{"compound": "N2TiV2Zr", "space_group": "Pm, monoclinic", "method": "r²SCAN", "electron-phonon coupling constant λ": 0.419, "electrons' mean free path at 300 K [nm]": 3.530}
{"compound": "Cu2Lu", "space_group": "Fd-3m, cubic", "method": "PBEsol", "remark": "doubtful: differences from other cells or methods may come from unequal k-meshes, smearings or other settings", "electron-phonon coupling constant λ": 0.901, "electrons' mean free path at 300 K [nm]": 2.194}